Compound & Space group & Method & Result \\
\hline
YHfNb₂Ge₂ & P4mm, #99 & HSE06 & conventional cell volume 117.4 Å³; number of formula units Z 1; volume per atom 19.57 Å³ \\
TaRhZn₂ & P4mm, #99 & r2SCAN+SOC & cell volume V 59.05 Å³; number of formula units Z 1 \\
copper stannate (CuSnO₃) & C2/m, #12 & PBEsol & cell volume (Z = 4) 245.0 Å³ \\
GaAl₂B₂Sb₅ & R3m, #160 & vdW-DF2 & cell volume (hexagonal axes, Z = 3) 818.9 Å³; volume per atom 27.30 Å³ \\
HfTiS₄ & P2/m, #10 & rev-vdW-DF2 & cell volume 120.7 Å³; number of formula units Z 1; volume per atom 20.11 Å³ \\
CdGaON & Pca2₁, #29 & r2SCAN & unit cell volume (Z = 4) 214.7 Å³ \\
SnCd3STe3 & P3m1 & PBEsol & unit-cell volume (8 atoms) 263.1 Å³ \\
Ca2Pd3Cu & R-3m & HSE06 & unit cell volume (hexagonal axes, 18 atoms) 335.2 Å³; volume per atom 18.62 Å³ \\
CoNiGeSi & P2₁, #4 & PET-OMat-S (machine-learned potential) & cell volume V (8 atoms) 95.40 Å³; volume per atom 11.92 Å³ \\
NbVN₂ & P3m1, #156 & PET-OMat-S (machine-learned potential) & volume of the conventional unit cell 48.73 Å³; number of atoms in the cell 4; volume per atom 12.18 Å³ \\
Cu₂CaSnSe₃S & Cm, #8 & PET-OMat-S (machine-learned potential) & unit-cell volume (Z = 2) 406.1 Å³ \\
MAX-phase V₂GaC & - & r2SCAN+SOC & unit-cell volume (Z = 2) 94.24 Å³; volume per atom 11.78 Å³ \\